With r2SCAN meta-GGA, we obtain for Cs3Al2GaBi3H3 (space group R3) a unit cell volume (hexagonal axes, Z = 3) of 1092 Å³.